Task: estimate the PBEsol+DMFT result for Be1 Cu3 S4 (P4̄3m).
Answer: electronic heat capacity coefficient 9.040 mJ/(mol K²)

Q: What does PBEsol+DMFT give for a (101) slab of Au3 Mg2 Ti1 (P4/mmm) (6.0 Å slab)?
A: The electronic heat capacity coefficient is 21.144 mJ/(mol K²).

Q: What does PBEsol+DMFT give for Rh2In3 (P-3m1)?
A: The electronic heat capacity coefficient is 8.105 mJ/(mol K²).

Q: What does PBEsol+DMFT give for I2 Pd1 Te1 (P2₁/m) (shear strain of +2.25% between the [100] and [010] directions)?
A: The electronic heat capacity coefficient is 0.616 mJ/(mol K²).

Task: estimate the PBEsol+DMFT result for Heusler NbCo₂Al (Fm3̄m).
Answer: electronic heat capacity coefficient 25.992 mJ/(mol K²)

Q: What does PBEsol+DMFT give for full-Heusler HfNi₂Sn?
A: The electronic heat capacity coefficient is 5.040 mJ/(mol K²).
Experimentally, HfNi2Sn (Fm-3m) has a Sommerfeld coefficient of 6.36 mJ/(mol K²) (Heusler).

Q: What does PBEsol+DMFT give for Co4 Ga1 (I4/m)?
A: The electronic heat capacity coefficient is 48.885 mJ/(mol K²).

Task: estimate the PBEsol+DMFT result for O3 Ti1 W1 (C2/m).
Answer: electronic heat capacity coefficient 11.720 mJ/(mol K²)

Task: estimate the PBEsol+DMFT result for VCo4Ga3 (Cmmm) (Cmmm order with 42% unlike pairs).
Answer: electronic heat capacity coefficient 36.984 mJ/(mol K²)

Q: What does PBEsol+DMFT give for manganese aluminium boride MAB phase (Mn2AlB2) ((001) biaxial strain, ε∥ = +3%, ε⊥ = 0)?
A: The electronic heat capacity coefficient is 22.355 mJ/(mol K²).

Task: estimate the PBEsol+DMFT result for ScCo2Sn (Fm-3m) (at 5 GPa).
Answer: electronic heat capacity coefficient 33.688 mJ/(mol K²)

Q: What does PBEsol+DMFT give for Al5 La1 Ni2 (Immm)?
A: The electronic heat capacity coefficient is 6.952 mJ/(mol K²).

Q: What does PBEsol+DMFT give for B1 Co1 La1 N1 (P4/nmm)?
A: The electronic heat capacity coefficient is 2.240 mJ/(mol K²).

Task: estimate the PBEsol+DMFT result for Co2 Ni1 Pt1 (I4/mmm).
Answer: electronic heat capacity coefficient 70.16 mJ/(mol K²)

Task: estimate the PBEsol+DMFT result for Co3 Mn1 (P6̄m2).
Answer: electronic heat capacity coefficient 29.608 mJ/(mol K²)

Q: What does PBEsol+DMFT give for Ni7 V1 (Fm3̄m)?
A: The electronic heat capacity coefficient is 53.136 mJ/(mol K²).

Q: What does PBEsol+DMFT give for Nb2Co3Cu (Ama2)?
A: The electronic heat capacity coefficient is 35.778 mJ/(mol K²).

Q: What does PBEsol+DMFT give for Au3 Co3 Sn2 (P4̄m2)?
A: The electronic heat capacity coefficient is 18.792 mJ/(mol K²).

Task: estimate the PBEsol+DMFT result for Co5 Ru4 (I4/mmm).
Answer: electronic heat capacity coefficient 54.315 mJ/(mol K²)

Task: estimate the PBEsol+DMFT result for Ti2TaOs (P4/mmm).
Answer: electronic heat capacity coefficient 8.776 mJ/(mol K²)

Task: estimate the PBEsol+DMFT result for Mo1 Se3 Te3 Ti2 (P3m1).
Answer: electronic heat capacity coefficient 7.578 mJ/(mol K²)

Q: What does PBEsol+DMFT give for Au3NbTe4 (P-42m)?
A: The electronic heat capacity coefficient is 2.320 mJ/(mol K²).

Task: estimate the PBEsol+DMFT result for a thin (001)-oriented layer of Pd8 Pt1 Sn2 (~12 Å thick, indexed on the ordered crystal's axes).
Answer: electronic heat capacity coefficient 10.99 mJ/(mol K²)

Task: estimate the PBEsol+DMFT result for a (100) slab of Co1 P1 Te1 (Pmn2₁) (7.2 Å slab).
Answer: electronic heat capacity coefficient 4.704 mJ/(mol K²)